Simulation summary

formula, space group, expt., theory, result
Ag2Au3Ga2, C2/m, -, r²SCAN, E_hull 81 meV per atom; cohesive energy Ec 3.17 eV/atom; electronic density of states at the Fermi level N(EF) 0.27 per eV per atom; unenhanced Sommerfeld coefficient γ 4.41 mJ/(mol K²); D_calc 12.76 g cm⁻³; formation energy E_f calculated with spin–orbit coupling (SOC) -0.079 eV/atom
Zr3GeO8, I-42m, -, "r2SCAN, quasi-harmonic to first order, at constant pressure, with the electrons' part, if any", "CP (r²SCAN, T = 300 K) 222 J/(mol K)"
Pt2ZnGa3, Pmc21, -, r²SCAN, E_hull 48 meV per atom; cohesive energy Ec 4.11 eV/atom; electronic density of states at the Fermi level N(EF) 0.19 per eV per atom; unenhanced Sommerfeld coefficient γ 2.64 mJ/(mol K²); D_calc 11.9 g cm⁻³; formation energy E_f calculated with spin–orbit coupling (SOC) -0.534 eV/atom
La2Cr2Si2N, C2/m, -, r²SCAN, E_hull 34 meV per atom; cohesive energy Ec 4.92 eV/atom; electronic density of states at the Fermi level N(EF) 0.20 per eV per atom; unenhanced Sommerfeld coefficient γ 3.36 mJ/(mol K²); D_calc 5.76 g cm⁻³
Ta2MoCN2, Pm, -, PBEsol+DMFT, Sommerfeld coefficient 2.268 mJ/(mol K²)
Rh2InSi, Pmmn, -, r²SCAN, E_hull 17 meV per atom; cohesive energy Ec 5.17 eV/atom; electronic density of states at the Fermi level N(EF) 0.30 per eV per atom; unenhanced Sommerfeld coefficient γ 2.80 mJ/(mol K²); D_calc 8.81 g cm⁻³
La3ZnSi, P-1, -, r²SCAN, E_hull 76 meV per atom; cohesive energy Ec 4.01 eV/atom; electronic density of states at the Fermi level N(EF) 0.74 per eV per atom; unenhanced Sommerfeld coefficient γ 8.75 mJ/(mol K²); D_calc 5.76 g cm⁻³
Fe2NiZnC, P4/mmm, -, PBEsol+DMFT, Sommerfeld coefficient 60.70 mJ/(mol K²)
Ti3AuC, Pm-3m, -, r²SCAN, E_hull 0.0 meV per atom; cohesive energy Ec 5.74 eV/atom; electronic density of states at the Fermi level N(EF) 0.38 per eV per atom; unenhanced Sommerfeld coefficient γ 4.45 mJ/(mol K²); D_calc 8.11 g cm⁻³; formation energy E_f calculated with spin–orbit coupling (SOC) -0.743 eV/atom
TiNi3Ga2, P-3m1, -, r²SCAN, E_hull 23 meV per atom; cohesive energy Ec 4.53 eV/atom; electronic density of states at the Fermi level N(EF) 0.60 per eV per atom; unenhanced Sommerfeld coefficient γ 8.52 mJ/(mol K²); D_calc 8.20 g cm⁻³
Hf3TaMn8, P1, -, r²SCAN, E_hull 27 meV per atom; cohesive energy Ec 4.54 eV/atom; electronic density of states at the Fermi level N(EF) 0.70 per eV per atom; unenhanced Sommerfeld coefficient γ 19.9 mJ/(mol K²); D_calc 10.35 g cm⁻³; formation energy E_f calculated with spin–orbit coupling (SOC) -0.142 eV/atom
Fe3C, P6322, Fe3C (Pnma): Sommerfeld coefficient 6.24 mJ/(mol K²), PBEsol+DMFT, Sommerfeld coefficient 47.00 mJ/(mol K²)